{"formula": "CdBi3N", "sg": "Pm-3m", "xc": "DFT (PBEsol)", "volume of the unit cell [Å³]": 119.5, "number of atoms in the cell": 5}
{"formula": "K2TiO2Se", "sg": "C2/c", "xc": "r2SCAN meta-GGA", "volume of the conventional unit cell (24 atoms) [Å³]": 493.4}